Computed values

MgHgZn2S4 (I-42m)
functional: r2SCAN
convex hull distance ΔE_hull: 31 meV/atom
crystal binding energy relative to isolated atoms: 3.06 eV per atom
mass density: 4.61 g/cc
E_form (SOC): -0.944 eV per atom